Calculated properties

Q: What does PBE give for Na₂PtS₂ in Cmc2₁?
A: The density is 4.91 g/cm^3, the signed distance to the hull of all other phases (positive above) is -54 meV/atom and the cohesive energy is 3.64 eV per atom.

Q: What does r²SCAN+rVV10 give for Th5SiSb3 in C2/m?
A: The density is 9.77 g/cm^3, the signed distance to the hull of all other phases (positive above) is 91 meV/atom, the cohesive energy is 5.87 eV per atom and the DOS at the Fermi level is 0.74 per eV per atom.

Q: What does r²SCAN+rVV10 give for UO₂Br in Cmcm?
A: The density is 7.00 g/cm^3, the signed distance to the hull of all other phases (positive above) is -50 meV/atom and the cohesive energy is 6.24 eV per atom.

Task: estimate the r2SCAN result for Au₂BiP₂ in Cmcm.
Answer: density 10.44 g/cm^3, signed distance to the hull of all other phases (positive above) -6 meV/atom, cohesive energy 3.31 eV per atom and DOS at the Fermi level 0.36 per eV per atom

Q: What does r²SCAN+rVV10 give for potassium tetrabromopalladate in C2/m?
A: The density is 3.74 g/cm^3, the signed distance to the hull of all other phases (positive above) is 33 meV/atom and the cohesive energy is 3.03 eV per atom.
Experimentally, K2PdBr4 (P4/mmm) has a density of 3.559 g/cm³.

Task: estimate the r2SCAN result for chromium antimony trisulfide in Pnma.
Answer: density 4.29 g/cm^3, signed distance to the hull of all other phases (positive above) -19 meV/atom and cohesive energy 3.67 eV per atom

Task: estimate the r2SCAN result for K₃U₄O₁₂ in P4mm.
Answer: density 6.73 g/cm^3, signed distance to the hull of all other phases (positive above) 19 meV/atom and cohesive energy 6.28 eV per atom

Q: What does r2SCAN give for HoZrN₂ in R3̄m?
A: The density is 9.08 g/cm^3, the signed distance to the hull of all other phases (positive above) is -9 meV/atom and the DOS at the Fermi level is 0.23 per eV per atom.